Computed values

LiPb2SbSe4 (No. 74); r2SCAN+rVV10; ⟨q_Bader⟩(Li) 0.90 e; ⟨q_Bader⟩(Pb) 0.92 e; ⟨q_Bader⟩(Sb) 1.02 e; ⟨q_Bader⟩(Se) -0.94 e